First-principles data

Os(NH3)4(NO)Cl3 (space group I4mm) / r2SCAN+rVV10 / cell volume: 448.4 Å³ / number of formula units Z: 2
CsKTeF6 (space group P312) / DFT (r2SCAN) / unit cell volume (9 atoms): 212.9 Å³